- Al(111) on SnS₂(0001), lattice match 2: r2SCAN+rVV10 minimum interfacial distance 2.19 angstrom, dipole potential step across the interface -1.99 eV
- Pbcn FeAl3Si2(001) on Fm-3m BaO(100): r2SCAN+rVV10 minimum interfacial distance 1.75 angstrom, dipole potential step across the interface 2.61 eV
- Pt(111) on CaWO₄(112), lattice match 2: r2SCAN+rVV10 minimum interfacial distance 2.00 angstrom, dipole potential step across the interface 0.699 eV
- Cu₂O(110) on As₂Se₃(010): r2SCAN+rVV10 minimum interfacial distance 2.28 angstrom, dipole potential step across the interface 0.10 eV
- TaN(112̄0) [P6̄2m] on TaRuSb(100): r2SCAN+rVV10 minimum interfacial distance 1.97 angstrom
- MnAs(101̄0) on MgSiAs₂(100): r2SCAN+rVV10 minimum interfacial distance 2.38 angstrom, dipole potential step across the interface 0.14 eV
- P4/mbm YB4(001) on Fd-3m Y2Ti2O7(100): r2SCAN+rVV10 minimum interfacial distance 1.39 angstrom, dipole potential step across the interface 1.47 eV
- RhSi(110) on TmOI(001): r2SCAN+rVV10 minimum interfacial distance 3.65 angstrom, dipole potential step across the interface 0.37 eV
- Pm-3m HoMg(110) on I-42m Ag2BaGeS4(110): r2SCAN+rVV10 minimum interfacial distance 2.37 angstrom, dipole potential step across the interface 0.26 eV
- Fm-3m HfN(100) on Pm-3m Ca3PN(110): r2SCAN+rVV10 minimum interfacial distance 2.46 angstrom, dipole potential step across the interface 0.756 eV
- Hf₃Al₃C₅(0001) on MgSiAs₂(100): r2SCAN+rVV10 minimum interfacial distance 2.37 angstrom, dipole potential step across the interface -1.48 eV
- Ir₃Si(001) on BiAlO₃(112̄0): r2SCAN+rVV10 minimum interfacial distance 1.66 angstrom